Computed values

TASK gives CaLu2O4 [Fd-3m] (remark: doubtful) a reciprocal of the direction-averaged inverse hole effective mass of 1.861 m_e.
r2SCAN shifted to the HSE06 gap predicts that the strontium copper uranium sulfide Sr2Cu2US5 [C2/m] has a long-wavelength index of refraction of 2.54, an ion-clamped dielectric constant of 6.46, a RI at 589 nm of 2.62, an optical birefringence (λ → ∞) of 0.200, an optical birefringence at 589 nm of 0.333 and an E_onset (direct absorption, α = 1/μm) of 1.81 eV.
r²SCAN predicts that tetragonal zircon BiVO4 [I41/amd] (+1.5% biaxial strain in the (001) plane) has a lowest zone-center optical phonon frequency (negative if imaginary) of 47.34 cm-1.
r²SCAN predicts that the calcium nickel phosphide Ca2Ni3P4 [P-4m2] has a nickel 3d occupation number per atom of 8.9, an EF-referenced center of mass of the occupied Ni 3d partial DOS of -2.27 eV, a phosphorus 3p occupation number per atom of 4.0 and an EF-referenced center of mass of the occupied P 3p partial DOS of -4.15 eV.
r²SCAN predicts that LaNi2Sn2 [P21/m] has an unscreened Drude plasma frequency ħω_p of 4.14 eV, a minimum unscreened plasma energy over polarizations of 3.48 eV, an energy of the lowest plasmon mode of 13.63 eV, a plasmonic quality factor −ε1/ε2 at 633 nm of 0.02, a solar absorptance of an opaque sample of 45 % and a luminous transmittance T_lum for a 10 nm thin film of 37 %.
r2SCAN+U predicts that a random alloy of GdTi0.75Al0.25O3 [Pnma] has a formation energy of -3.57 eV per atom.
r²SCAN gives SrLaAuS3 [Cmcm] (remark: elastically unstable) a theoretical density of 5.82 g cm⁻³.
r²SCAN predicts that Ti2Pt3Si4 [Cmce] has a reflectivity (450 nm) of 46 %, a reflectivity (550 nm) of 50 %, a reflectivity (633 nm) of 54 % and a reflectivity (650 nm) of 54 %.